crystal & symmetry & functional & remark & bulk-to-shear modulus ratio & longitudinal sound velocity [km/s] & transverse elastic wave velocity v_t [km/s] & average speed of sound [km/s] & Debye temperature θ_D [K] & κ_min [W/(m K)] & observed \\
\hline
inverse perovskite Sc3AlC & - & r²SCAN & metallic, and in good metals electrons carry most of the heat & 1.17 & 8.46 & 5.35 & 5.88 & 665 & 1.5 & - \\
W10Si3B3 & Fmm2 & r²SCAN & metallic, and in good metals electrons carry most of the heat & 2.21 & 5.62 & 2.99 & 3.34 & 421 & 1.2 & - \\
ScRhCuSn & F-43m & r²SCAN & metallic, and in good metals electrons carry most of the heat & 3.48 & 4.82 & 2.20 & 2.48 & 290 & 0.79 & - \\
SrCu2Ge & P63/mmc & r²SCAN & metallic, and in good metals electrons carry most of the heat & 1.99 & 4.25 & 2.33 & 2.60 & 284 & 0.67 & - \\
rock-salt GdS & - & r²SCAN & metallic, and in good metals electrons carry most of the heat & 1.98 & 4.69 & 2.58 & 2.87 & 306 & 0.70 & Debye temperature 325 K (NaCl structure, from elastic constants, from measured elastic constants) \\
Sc3Te2Se2 & C2/m & r2SCAN+rVV10 & metallic, and in good metals electrons carry most of the heat & 1.52 & 4.53 & 2.68 & 2.97 & 302 & 0.64 & - \\
NiPt4Zn3 & I4/mmm & r²SCAN & metallic, and in good metals electrons carry most of the heat & 2.77 & 4.43 & 2.19 & 2.45 & 304 & 0.85 & - \\
MnCrTi3(PO4)6 & P1 & r2SCAN+U & - & 2.20 & 7.65 & 4.07 & 4.55 & 582 & 1.6 & - \\